Y replacing Hf paired with Y replacing Hf in monoclinic HfO₂ was studied in HSE, where its binding energy of the complex for Fermi energy at mid-gap (positive means attraction) equals -0.19 eV, its binding energy of the complex for Fermi energy at the conduction band edge (positive means attraction) equals -0.19 eV and its binding energy of the complex for neutral pair from neutral constituents (positive means attraction) equals 0.34 eV.